First-principles data

1. zirconium beryllium boride ZrBeB [No. 187], (10-11) surface: BEEF-vdW, on RPBE's structures adsorption energy of H by BEEF-vdW -1.25 eV, adsorption energy of CO by BEEF-vdW -2.05 eV, adsorption energy of H less that of CO by BEEF-vdW 0.80 eV